First-principles data

Compound, Symmetry, Functional, r²SCAN bandgap excluding SOC [eV]
C15H14FNO4, Pc, r2SCAN, 4.25